r2SCAN meta-GGA run on Ca₄GeP₄ (P4₂/nmc) finished: unit cell volume = 426.1 Å³, number of atoms in the cell = 18